crystal, symmetry, method, result
SrCu(OH)4·H2O, P2/c, r2SCAN meta-GGA, unit cell volume (Z = 2) 251.4 Å³
rhombohedral BiNbS₂, "R3m, #160", DFT (PBEsol), unit cell volume (hexagonal axes) 511.2 Å³; number of atoms in the cell 24
tetragonal InSe₂Tl, "I4/mcm, #140", HSE06 hybrid DFT, unit cell volume 465.8 Å³; number of atoms in the cell 16; volume per atom 29.11 Å³
monoclinic Ge₆HfSi₅, "C2, #5", SevenNet-l3i5 (machine-learned potential), cell volume (Z = 2) 545.6 Å³